Computed values

1. ordered GaSe₀.₆₂₅S₀.₃₇₅ (space group P3m1): PBE+D3(BJ) unit-cell volume (16 atoms) 372.0 Å³